formula; space group; case; method; remark; result; lab value
InAl3As4; Amm2; -; WC; -; volume 24.1 Å³/atom; -
RbNbO₃; R3m, No. 160; cell parameters taken from KNbO₃; PBEsol; without LO-TO splitting; top optical phonon 554 cm-1; -
RbSrCrCl6; P-31c; -; r2SCAN+U+rVV10 shifted to the HSE06 gap; -; "refractive index at 589 nm (across c) 1.71; refractive index at 589 nm (along c) 1.69"; -
(SF₃)(BF₄); I23, No. 197; -; r2SCAN+rVV10; -; energy of formation -2.35 eV/atom; (SF3)(BF4) (phase not stated): formation enthalpy -2025 kJ/mol, or -2.332 eV/atom (298 K)
Cm₂SnI₂; P3̄m1, No. 164; -; r2SCAN+rVV10 shifted to the HSE06 gap; -; "calculated onset above band gap 0.28 eV; onset of direct absorption at 10 per μm 0.72 eV; direct absorption at 589 nm 25 per μm; efficiency of an ideal solar cell 0.5 μm thick by direct absorption 5.1 %"; -
TlFe₂Cl₆; C2, No. 5; -; r2SCAN+U+rVV10; -; "energy above hull 98 meV/atom; density 3.28 g/cm³; formation energy with spin-orbit coupling -1.032 eV/atom"; -
Rh (111)/InGaP₂ (100) [zincblende (110)] stack; -; -; r2SCAN+rVV10; -; "shortest distance across 2.19 Å; interface dipole 0.84 eV"; -
Cu₂AlCl₆; P1̄, No. 2; -; r2SCAN+U+rVV10; -; "energy above hull 48 meV/atom; density 2.80 g/cm³"; -
C14H26AuF6N10Ni2O4P; P-1; -; r2SCAN+rVV10; -; "energy above hull 212 meV/atom; cohesive energy 4.46 eV/atom; density 2.18 g/cm³; formation energy with spin-orbit coupling -0.547 eV/atom"; -
LiRuCl2F4; P-421m; -; r2SCAN+rVV10 shifted to the HSE06 gap; -; "refractive index at 589 nm (across c) 2.67; refractive index at 589 nm (along c) 2.43"; -
Ba₃SrLa₂Te₆; C2/m, No. 12; -; r2SCAN+rVV10; -; energy of formation -1.98 eV/atom; -
C₆H₉Br₂IN₂; P1̄, No. 2; -; r2SCAN+rVV10 shifted to the HSE06 gap; -; "refractive index at long wavelengths 1.98; electronic permittivity 3.94; refractive index at 589 nm 2.10; birefringence at long wavelengths 0.477; birefringence at 589 nm 0.642; Abbe number 9.7"; -
Na₂AlH₅; P4/mmm, No. 123; -; HSE06; -; calculated band gap 2.93 eV; -
orthorhombic CaZrO₃; Pnma, No. 62; -; B3LYP; -; bulk modulus 158 GPa; bulk modulus 154 GPa
GaAlO3; Pna21; -; r2SCAN+rVV10, an upper bound; -; "depth of the polar well 89.3 meV per atom; barrier to reversing the polarisation 193.2 meV per atom"; -
a-Hf–Si–N–O (18.2 at.% Hf, 18.2 at.% Si, 18.2 at.% N and 45.5 at.% O); -; Ti_Hf defect, avg. over sites; HSE06; "this method missed its lab check in oxides; a learned potential made the glass; only 1 of 6 sites gave a value"; "vertical level above valence band (charge 0 to +1) -0.29 eV; vertical level below conduction band (charge 0 to +1) 4.92 eV; vertical level above valence band (charge -1 to -2) 4.68 eV; vertical level below conduction band (charge -1 to -2) -0.38 eV"; -
spinel MgSc₂Se₄; -; hole self-trapping; r2SCAN; no self-trapped carrier was found; trapping energy 0.00 eV; -
amorphous Al70Zr24Si6 oxynitride with 50% N; -; -; r2SCAN+rVV10; a learned potential made the glass; "Cahill-Pohl minimum thermal conductivity at 300 K 1.4 W/(m K); Cahill-Pohl minimum thermal conductivity at high temperature 1.8 W/(m K); longitudinal speed of sound 7.72 km/s; transverse speed of sound 4.29 km/s"; -
Cs₂BiSbTe₄; Pm, No. 6; superlattice, 1/1 stacking; PET-OMat-S (machine-learned potential); -; energy of formation -0.58 eV/atom; -
K₂USb₂S₆; C2/m, No. 12; -; r2SCAN+rVV10; -; "hole mass (at 2° from a) 5.1 m_e; hole mass (at 2° from the normal to the ab plane) 35 m_e"; -
BeMgO₂; I4̄2d, No. 122; -; TM; -; hole mass (harmonic mean over directions) 1.027 m_e; -
GeAsSe; Pnna, No. 52; -; r2SCAN and r2SCAN+rVV10; -; highest polar longitudinal frequency 323 cm-1; -
RbHPo; Amm2; -; r2SCAN+rVV10; -; "sunlight absorbed by an opaque piece 61 %; width of hyperbolic range 3.35 eV; mean interband ε2 from 800 to 2500 nm 0.06"; -
C₂N₂S₂Se; Pnma, No. 62; at 1 gigapascals; HSE06+D3(BJ); -; calculated band gap 3.08 eV; -